C8H7CuO2S (Pc, No. 7); r2SCAN+rVV10; m* of holes at 4° from the a-axis: 0.37 m₀; hole eff. mass (4° from ab-plane normal): 1.6 m₀
BaSrZn3 (Cmcm), (0121) surface, ending in Ba over Zn (out of Sr2Zn6), Ba, Sr2Zn5 (out of Sr2Zn6) and Ba; r2SCAN+rVV10; WF: 2.87 eV